Q: What does r²SCAN+rVV10 give for WCo3Si5 in I-4m2?
A: The volume of the unit cell is 235.3 Å³ and the number of atoms in the cell is 18.

Task: estimate the DFT-r2SCAN result for Zr15MnO32 in P1.
Answer: volume of the unit cell (Z = 1) 536.2 Å³

Q: What does DFT-PBE give for ZrSi5N8 in Pm?
A: The volume of the unit cell (Z = 1) is 163.6 Å³ and the volume per atom is 11.68 Å³.

Task: estimate the PET-MAD-S 1.6 (machine-learned potential) result for AuAg7Ca2P4 in Pm.
Answer: volume of the unit cell 263.0 Å³ and number of formula units Z 1

Q: What does PBE+D3(BJ) give for MoNbS4 in P-6m2?
A: The volume of the unit cell (Z = 1) is 108.0 Å³.

Q: What does PBE+U give for TiZrBa2O6 in Fm-3m?
A: The volume of the unit cell is 562.3 Å³, the number of atoms in the cell is 40 and the volume per atom is 14.06 Å³.

Task: estimate the PET-MAD-S 1.6 (machine-learned potential) result for Sn2WZrSe4S4 in P-1.
Answer: volume of the unit cell (12 atoms) 300.5 Å³

Task: estimate the r²SCAN+rVV10 result for SrLiSb in Pnma.
Answer: volume of the unit cell (Z = 4) 325.7 Å³